Calculated properties

Task: estimate the rev-vdW-DF2 result for zirconium diselenide (P-3m1).
Answer: unit cell volume (3 atoms) 75.70 Å³ and volume per atom 25.23 Å³

Task: estimate the r²SCAN result for Fe2Si (Pnma).
Answer: unit cell volume 136.9 Å³ and number of atoms in the cell 12

Q: What does rigid-ion Morse (force field) give for K2NiF4-type calcium orthogermanate?
A: The cell volume (Z = 2) is 164.3 Å³ and the volume per atom is 11.73 Å³.

Task: estimate the r²SCAN result for Co<sub>7</sub>Ge<sub>2</sub> (Cmcm).
Answer: cell volume V 405.7 Å³ and number of atoms in the cell 36

Q: What does r²SCAN give for Pr<sub>2</sub>Co<sub>3</sub>Al<sub>9</sub> (Cmcm)?
A: The volume of the unit cell is 911.7 Å³, the number of formula units Z is 4 and the volume per atom is 16.28 Å³.

Q: What does PET-OMat-S (machine-learned potential) give for In<sub>3</sub>Al<sub>3</sub>P<sub>3</sub>SbAs<sub>2</sub> (P31m)?
A: The volume of the unit cell (Z = 1) is 310.6 Å³.

Q: What does HSE06 give for Cd7S4TeSe2 (Cm)?
A: The cell volume (28 atoms) is 775.9 Å³ and the volume per atom is 27.71 Å³.

Q: What does GFN1-xTB (tight binding) give for InGa4As5 (R3m)?
A: The unit cell volume (hexagonal axes) is 727.3 Å³, the number of formula units Z is 3 and the volume per atom is 24.24 Å³.

Q: What does TPSS give for wurtzite CdTe (P63mc)?
A: The volume of the conventional unit cell (Z = 2) is 144.6 Å³.

Task: estimate the MS2 result for B20 cobalt monosilicide.
Answer: volume of the conventional unit cell (Z = 4) 84.16 Å³

Task: estimate the r²SCAN result for Ca3SnO3Te (Pmn21).
Answer: conventional cell volume 313.9 Å³ and number of atoms in the cell 16

Task: estimate the optB88-vdW result for LaTe<sub>2</sub>S (Cmcm).
Answer: cell volume 474.2 Å³, number of atoms in the cell 16 and volume per atom 29.64 Å³